r2SCAN meta-GGA run on CaCo2B2N (I4/mmm, no. 139) finished: absorptive part of the interband relative permittivity at 0.5 eV = 43, absorptive part of the interband relative permittivity at 0.75 eV = 22, absorptive part of the interband relative permittivity at 1 eV = 22, absorptive part of the interband relative permittivity at 1.25 eV = 21, absorptive part of the interband relative permittivity at 1.5 eV = 23, absorptive part of the interband relative permittivity at 2 eV = 19
r2SCAN meta-GGA run on Ca2Pd3Ge2 (Pmma, no. 51) finished: absorptive part of the interband relative permittivity at 3 eV = 7.0, absorptive part of the interband relative permittivity at 5 eV = 5.4
r2SCAN meta-GGA run on YRhPdGe2 (P4/nmm, no. 129) finished: absorptive part of the interband relative permittivity at 0.5 eV = 38, absorptive part of the interband relative permittivity at 0.75 eV = 42, absorptive part of the interband relative permittivity at 1 eV = 35, absorptive part of the interband relative permittivity at 1.25 eV = 27, absorptive part of the interband relative permittivity at 1.5 eV = 24, absorptive part of the interband relative permittivity at 2 eV = 14
r2SCAN meta-GGA run on Nb6WGa (Pm-3, no. 200) finished: absorptive part of the interband relative permittivity at 3 eV = 16, absorptive part of the interband relative permittivity at 5 eV = 12